DFT results

- NbV₂Mo in #123: DFT (r2SCAN) energy above hull 72 meV/atom, cohesive energy 5.39 eV/atom, states at Fermi level 1.10 per eV per atom, unenhanced Sommerfeld coefficient 10.40 mJ/(mol K²), density 8.03 g/cm³
- Ca₆AgAu₃ in #11: DFT (r2SCAN) energy above hull 74 meV/atom, cohesive energy 3.12 eV/atom, states at Fermi level 0.66 per eV per atom, unenhanced Sommerfeld coefficient 15.5 mJ/(mol K²), density 5.34 g/cm³, formation energy with spin-orbit coupling -0.567 eV/atom
- Sc₂NiZn in #65: PBEsol+DMFT electronic heat capacity coefficient γ 6.288 mJ/(mol K²)
- rock-salt LaS in Fm-3m: r²SCAN with the coupling to phonons Sommerfeld coefficient γ in r2SCAN, with any correction for spin-orbit coupling 4.07 mJ/(mol K²); vs experiment: Sommerfeld coefficient = 3.28 mJ/(mol K²)
- Y₂BC₂ in #139: r²SCAN, harmonic ratio of the lowest phonon gap's upper edge to its lower (1 if there is no gap) by r2SCAN 1.31, zero-point energy by r2SCAN 74.4 meV per atom, vibrational entropy at 298 K by r2SCAN 95.0 J/(mol K)
- amorphous In75Si19Sn6 oxide: r²SCAN+rVV10 (remark: a learned potential made the glass) vibrational entropy at 300 K 2.47 k_B per atom, zero-point energy 70.0 meV/atom
- Gd5V2O12 in C2: r²SCAN+U vibrational entropy (50 K) 27 J/(mol K), vibrational entropy (100 K) 97 J/(mol K), vibrational entropy (200 K) 255 J/(mol K), vibrational entropy (298 K) 390 J/(mol K), vibrational entropy (600 K) 678 J/(mol K), vibrational entropy (1000 K) 912 J/(mol K)
- Ti₂NbSb in #123: DFT (r2SCAN) energy above hull 22 meV/atom, cohesive energy 4.98 eV/atom, states at Fermi level 0.70 per eV per atom, unenhanced Sommerfeld coefficient 6.60 mJ/(mol K²), density 7.11 g/cm³, formation energy with spin-orbit coupling -0.394 eV/atom
- CoNi₂Ge in #123: PBEsol+DMFT electronic heat capacity coefficient γ 26.820 mJ/(mol K²)
- a-SiTeS (atomic ratio Si:Te:S = 15:50:35): r²SCAN+rVV10 (remark: a learned potential made the glass; the alloy has partly unmixed) vibrational entropy at 300 K 4.75 k_B per atom, zero-point energy 34.7 meV/atom
- TiTa2CN2 in P-3m1: PBEsol+DMFT electronic heat capacity coefficient γ 6.138 mJ/(mol K²)
- BaIr₂B₂ in #139: a learned potential, harmonic, at constant volume, without any electrons' part, on a structure that the potential relaxed and DFT didn't harmonic heat capacity at 298 K by a learned potential 102.0 J/(mol K)
- ScVB4 in P6/mmm: PBEsol+DMFT electronic heat capacity coefficient γ 3.600 mJ/(mol K²)
- Cu2S in P43212, element: Cu: harmonic phonons in HSE06 (as a correction to r²SCAN's) ratio of the lowest phonon gap's upper edge to its lower (1 if there is no gap) by HSE06 1.2, zero-point energy by HSE06 29.5 meV per atom, vibrational entropy at 298 K by HSE06 112.5 J/(mol K), harmonic heat capacity at 298 K by HSE06 70.2 J/(mol K), mean frequency of Cu's vibrations by HSE06 108 cm⁻¹, mean force constant of Cu by HSE06 57 N/m; vs experiment: Cu2S (orthorhombic): standard entropy = 120.9 J/(mol K) (298 K); Cu2S (α): heat capacity = 76.1 J/(mol K) (298 K)
- Au₂Ag in #71: DFT (r2SCAN) lowest optical phonon at the zone centre (negative if imaginary) 64.49 cm⁻¹, mean linear thermal expansion coefficient at 300 K 17.75 10⁻⁶/K, mean Grüneisen parameter at 300 K 3.101, heat capacity at constant pressure at 300 K 77.67 J/(mol K), entropy at 298.15 K 142.29 J/(mol K)
- CrSbBi in C2/m, on the lattice of MoSbBi: PBEsol+DMFT electronic heat capacity coefficient γ 13.227 mJ/(mol K²)
- Sc6RuAs2 in P-62m: DFT (r2SCAN) energy above hull 18 meV/atom, cohesive energy 4.91 eV/atom, states at Fermi level 0.69 per eV per atom, unenhanced Sommerfeld coefficient 14.58 mJ/(mol K²), density 4.77 g/cm³
- Nb₂VRh in #123: PBEsol+DMFT electronic heat capacity coefficient γ 10.012 mJ/(mol K²)
- La₂RuZn₁₆ in #160: DFT (r2SCAN) energy above hull 15 meV/atom, cohesive energy 2.26 eV/atom, states at Fermi level 0.40 per eV per atom, unenhanced Sommerfeld coefficient 18.1 mJ/(mol K²), density 7.67 g/cm³
- SrAu₄Zn₆ in #187: r²SCAN, harmonic, at constant volume harmonic heat capacity at 298 K by r2SCAN 267 J/(mol K)
- SrZn₂AlGe in #44: DFT (r2SCAN) energy above hull 11 meV/atom, cohesive energy 2.85 eV/atom, states at Fermi level 0.22 per eV per atom, unenhanced Sommerfeld coefficient 2.65 mJ/(mol K²), density 5.26 g/cm³
- Hf₂MnCu in #225: DFT (r2SCAN) energy above hull 128 meV/atom, cohesive energy 5.01 eV/atom, states at Fermi level 0.64 per eV per atom, unenhanced Sommerfeld coefficient 6.00 mJ/(mol K²), density 12.3 g/cm³, formation energy with spin-orbit coupling -0.056 eV/atom
- Sc4ZrPt5 in P4/mmm: DFT (r2SCAN) energy above hull 62 meV/atom, cohesive energy 6.26 eV/atom, states at Fermi level 0.68 per eV per atom, unenhanced Sommerfeld coefficient 16.1 mJ/(mol K²), density 11.57 g/cm³, formation energy with spin-orbit coupling -1.214 eV/atom
- CaAu₂Sb in #225: DFT (r2SCAN) energy above hull 160 meV/atom, cohesive energy 3.40 eV/atom, states at Fermi level 0.48 per eV per atom, unenhanced Sommerfeld coefficient 4.56 mJ/(mol K²), density 10.52 g/cm³, formation energy with spin-orbit coupling -0.517 eV/atom
- Ca3Zr4As3 in Cmcm: PET-MAD, harmonic, at constant volume, on a structure that the potential relaxed and DFT didn't harmonic heat capacity at 298 K by a learned potential 238 J/(mol K)
- Ba₂Rh₃Sn in #166: DFT (r2SCAN) cohesive energy 4.36 eV/atom, states at Fermi level 0.50 per eV per atom, unenhanced Sommerfeld coefficient 7.08 mJ/(mol K²), density 8.80 g/cm³, formation energy with spin-orbit coupling -0.420 eV/atom
- EuRh₃Ge₇ in #167: DFT (r2SCAN) energy above hull 25 meV/atom, cohesive energy 4.64 eV/atom, states at Fermi level 0.41 per eV per atom, unenhanced Sommerfeld coefficient 10.6 mJ/(mol K²), density 8.60 g/cm³
- CuV6O15 in P1: r²SCAN+U energy above hull 17 meV/atom, states at Fermi level 0.21 per eV per atom, unenhanced Sommerfeld coefficient 10.8 mJ/(mol K²), density 3.86 g/cm³
- Pd₂TeSeI₄ in #6: PBEsol+DMFT electronic heat capacity coefficient γ 2.248 mJ/(mol K²)
- Sr3Pt3Ga8 in C2/m: DFT (r2SCAN) energy above hull 86 meV/atom, cohesive energy 3.92 eV/atom, states at Fermi level 0.30 per eV per atom, unenhanced Sommerfeld coefficient 10.1 mJ/(mol K²), density 8.47 g/cm³, formation energy with spin-orbit coupling -0.685 eV/atom
- ScBa₂TaO₆ in #38: DFT (PBEsol) lowest optical phonon at the zone centre (negative if imaginary) 61.28 cm⁻¹, mean linear thermal expansion coefficient at 300 K 4.888 10⁻⁶/K, mean Grüneisen parameter at 300 K 0.899, heat capacity at constant pressure at 300 K 205.9 J/(mol K), entropy at 298.15 K 243.1 J/(mol K)
- LuOsB₄ in #55: DFT (r2SCAN) energy above hull 4 meV/atom, cohesive energy 6.84 eV/atom, states at Fermi level 0.14 per eV per atom, unenhanced Sommerfeld coefficient 1.98 mJ/(mol K²), density 11.44 g/cm³, formation energy with spin-orbit coupling -0.630 eV/atom